| crystal | symmetry | case | theory | remark | result |
|---|---|---|---|---|---|
| 4H-SiC | P63mc | As on Si's site next to S on C's site | hybrid DFT (HSE06) | - | transition level above valence band (+3/+2) 1.36 eV; transition level below conduction band (+3/+2) 1.78 eV; transition level above valence band (+2/+1) 1.44 eV; transition level below conduction band (+2/+1) 1.70 eV |
| InNa$_3$Se$_6$Tm$_2$ | C2/m, monoclinic | H$_\text{i}$ defect | hybrid DFT (HSE06) | 4f levels left out | transition level above valence band (+1/-1) 1.73 eV; transition level below conduction band (+1/-1) 0.48 eV |
| Ca$_3$Na$_2$O$_{16}$Si$_6$ | P$\bar{1}$, triclinic | F$_\text{O}$ defect, crystallographic site 2i, (x, y, z) = (0.12, 0.74, 0.86) | hybrid DFT (HSE06) | - | transition level above valence band (+1/-1) 4.32 eV; transition level below conduction band (+1/-1) 1.76 eV |
| Ca3InP3 | Pnma | In on P's site, site 4c at 0.05 0.25 0.37 | r²SCAN with HSE06 band edges | - | transition level above valence band (-1/-2) 1.46 eV; transition level below conduction band (-1/-2) 0.22 eV |
| GaMg$_2$N$_4$P | Pmn2$_1$, orthorhombic | Dy$_\text{Mg}$ defect | r²SCAN with HSE06 band edges | further charges may be stable; 4f levels left out | transition level above valence band (+1/-1) 3.57 eV; transition level below conduction band (+1/-1) 0.48 eV |
| AsBBa$_3$O$_3$ | P6$_3$/mmc, hexagonal | Be$_\text{B}$ defect | hybrid DFT (HSE06) | - | transition level above valence band (0/-1) 0.05 eV; transition level below conduction band (0/-1) 2.25 eV |
| Ruddlesden–Popper O$_7$Sr$_3$Ti$_2$ | I4/mmm, tetragonal | Cl$_\text{O}$ defect, 4e site (0, 0, 0.31) | hybrid DFT (HSE06) | - | transition level above valence band (+1/0) 3.46 eV; transition level below conduction band (+1/0) 0.00 eV |
| amorphous Si3N4 | - | interstitial Br, mean over sites | DFT (r2SCAN) | the same calculation in HSE06 failed its lab check in oxides; a learned potential made the glass | transition level above valence band (+1/0) 0.53 eV; transition level above valence band (0/-1) 0.66 eV; transition level above valence band (+1/-1) 0.60 eV |